First-principles data

Crystal & Symmetry & Method & Remark & Conduction-band effective mass [m_e] \\
\hline
NaLi₂TaO₄ & C2/m & r2SCAN & doubtful & 1.09 \\
MgGe₂Zn₂O₅ & R3m & r2SCAN & - & 0.83 \\
karrooite (magnesium dititanate) & Cmcm & r2SCAN & - & 2.20 \\
Ca₂GeS₄ & Ama2 & r2SCAN & - & 0.62 \\